Formula & Space group & Theory & R at λ = 450 nm [%] & R at λ = 550 nm [%] & R at λ = 633 nm [%] & R at λ = 650 nm [%] \\
\hline
Sr$_2$Cu$_5$Al$_5$ & Pmmm, No. 47 & r2SCAN & 58 & 60 & 59 & 59 \\
Co$_3$Rh$_2$Ga$_8$ & Cmmm, No. 65 & r2SCAN & 42 & 52 & 57 & 58 \\
CaMn4O8 & R-3m & r²SCAN+U & 24 & 17 & 16 & 17 \\
Zr2AgGa2 & C2/m & r2SCAN & 43 & 46 & 49 & 50 \\
YNi$_2$Pt$_3$ & P6/mmm, No. 191 & r2SCAN & 60 & 62 & 65 & 66 \\
Ni$_{12}$AlAs$_3$ & P4/mmm, No. 123 & r2SCAN & 55 & 66 & 70 & 71 \\
Mg$_5$Pt$_6$In & Immm, No. 71 & r2SCAN & 57 & 57 & 60 & 61 \\
Sr$_5$ZnGa$_4$ & P4/mmm, No. 123 & r2SCAN & 62 & 60 & 65 & 66 \\